First-principles data

- CoSi2 (cobalt disilicide) (I4/mcm): HSE cell volume (12 atoms) 140.1 Å³
- cubic sodium antimonide: MACE-MPA-0 (machine-learned potential) volume of the conventional unit cell (Z = 4) 420.0 Å³
- BiH3 (Pm-3m): GGA-PBEsol unit-cell volume (4 atoms) 71.90 Å³, volume per atom 17.98 Å³
- RhCd8Sn7Sb8As8 (P1): r²SCAN+rVV10 volume of the unit cell 971.5 Å³, number of formula units Z 1